Simulation summary

[r2SCAN] monoclinic Al4 C2 Si1 [Pm]: unit cell volume (70 atoms) = 923.3 Å³
[PBE] tetragonal Bi2 Sn1 Te4 [I-4m2]: unit cell volume = 505.3 Å³, number of atoms in the cell = 14
[HSE06] cubic Cr1 Mn2 Sn1 [F-43m]: unit cell volume = 304.1 Å³, number of formula units Z = 4, volume per atom = 19.00 Å³
[r2SCAN] monoclinic Ca3 O12 Ru4 Sr1 [Pm]: unit cell volume (20 atoms) = 231.0 Å³